DFT results

| compound | symmetry | functional | highest phonon frequency [cm-1] | highest longitudinal phonon frequency at gamma [cm-1] | mean phonon frequency [cm-1] | Debye temperature of the mean phonon frequency [K] | widest phonon gap [cm-1] | zero point energy [meV/atom] |
|---|---|---|---|---|---|---|---|---|
| CuK$_{5}$PoO$_{2}$ | P4/mmm | r2SCAN+rVV10 | 681 | 676 | 164 | 315 | 314 | 30.5 |